{"formula": "Sn4Cu2Ag", "sg": "R-3m", "xc": "rev-vdW-DF2", "electronic density of states near the Fermi level (within about 0.2 eV) [states/eV per atom]": 0.408}
{"formula": "europium oxybromide", "sg": "P4/nmm", "xc": "r2SCAN+rVV10", "number of 5d electrons per europium atom in filled states": 1.2, "occupied Eu 5d band centre relative to E_F [eV]": -2.76, "number of 4f electrons per europium atom in filled states": 6.2, "occupied Eu 4f band centre relative to E_F [eV]": -1.18, "number of 2p electrons per oxygen atom in filled states": 4.7, "occupied O 2p band centre relative to E_F [eV]": -2.35}
{"formula": "defect chalcopyrite zinc thiogallate", "xc": "r2SCAN", "band center ε_3p − E_VBM of occupied S states [eV]": -2.28}
{"formula": "IrCdRbI2Br2Cl2", "sg": "P1", "xc": "HSE06", "V/N [Å³/atom]": 35.6}
{"formula": "Cu2PbCs2Br6", "sg": "C2/m", "xc": "r2SCAN+rVV10 shifted to the HSE06 gap", "direct absorption onset at α = 1 μm⁻¹ [eV]": 2.98, "calculated absorption onset relative to the band gap [eV]": 0.26, "direct absorption onset at α = 10 μm⁻¹ [eV]": 3.38, "coefficient of direct absorption for 589 nm light [per μm]": 0.00, "theoretical maximum power conversion efficiency of a 0.5 μm thick solar cell from direct absorption [%]": 4.3}
{"formula": "SrCaAl2Si2N6", "sg": "P1", "xc": "diffusion Monte Carlo on cohesion (with LDA's fixed nodes, against r2SCAN)", "change in cohesive energy on going from DFT to diffusion QMC [eV atom⁻¹]": -0.06}
{"formula": "BiInY", "sg": "I4/mmm", "xc": "r2SCAN+rVV10", "DOS at the Fermi level (SOC included) [per eV per atom]": 0.50}
{"formula": "strontium nitride bromide", "sg": "R-3m", "xc": "r2SCAN", "compression modulus [GPa]": 50}